C10H18N2O6 (space group P21) by r2SCAN+rVV10 => mean electron mass 17.00 electron masses
ScPtPdCu (space group Pmmm) by GGA-PBEsol => density of states within about 0.2 eV of the Fermi level 0.189 states/eV per atom, mean Fermi velocity 4.375 10⁵ m/s